Simulation summary

[DFT (PBE)] WGeSi (I4mm): volume of the unit cell = 87.32 Å³, number of formula units Z = 2, volume per atom = 14.55 Å³
[r2SCAN0] MnP-type nickel monosilicide (Pnma): unit cell volume = 92.48 Å³, number of formula units Z = 4
[HSE06+D3] vanadium phosphorus triselenide (R3̄): cell volume (hexagonal axes) = 629.4 Å³, number of atoms in the cell = 30
[DFT (r2SCAN)] CuAl6(PO4)4(OH)8·4H2O (P-1): unit-cell volume (Z = 1) = 458.1 Å³